Simulation summary

* Pd(111)/Nb2O5(110) (B-type pentoxide type): r2SCAN+rVV10 with HSE06 band edges Schottky barrier height for electrons 1.68 eV
* Cs3SrCu2Br9 (P-3m1): r2SCAN+rVV10 electron density-of-states effective mass 2.0 mₑ, conduction band effective density of states N_c at 300 K 7.2e+19 per cm³, energy offset of the next same-spin conduction band 0.00 eV, hole effective mass 1.5 mₑ, valence-band density-of-states effective mass 2.8 mₑ, hole effective density of states (Nv) at 300 K 1.2e+20 per cm³
* Sr4Pd2Al3 (C2/m): r²SCAN V/N 28.4 Å3/atom
* C14H14Cl2N2OZn (P-1), at p = 2 GPa: r²SCAN (remark: doubtful) m_e* 7.12 mₑ
* Ag2ZnSnTe3S (Cm): r2SCAN+rVV10 fraction of incident sunlight absorbed by an opaque specimen 71 %, daylight transmission at 10 nm thickness 60 %, hyperbolic bandwidth 0.00 eV, avg. Im ε_inter for λ from 800 to 2500 nm 3.4
* Fe8In (I4/mmm): GGA-PBEsol transverse sound velocity v_t of the polycrystalline aggregate 3.036 km s⁻¹, Debye temperature (elastic) 440.5 K
* Sr2HgP2 (Cmc2_1): BEEF-vdW incompressibility 41 GPa
* ScNiP (Pnma): r2SCAN + SOC (remark: The undoped crystal's own electrons and holes change the coefficient by 10 μV/K or more up to 10²⁰ per cm³ at 300 K, up to 10²⁰ at 600 K and up to 10²¹ at 900 K, and the second set's often at heavier doping and lower temperature too. Those values, of which some even have their sign reversed, hang on the overlap, and on giving electrons and holes the same relaxation time. r2SCAN can close a real gap. HSE06 gives these bands no gap) undoped electrical conductivity over relaxation time along the c axis at 300 K 7.7 ×10¹⁸ per Ω m s, undoped electrical conductivity over relaxation time along the c axis at 600 K 13 ×10¹⁸ per Ω m s, undoped electrical conductivity over relaxation time along the c axis at 900 K 20 ×10¹⁸ per Ω m s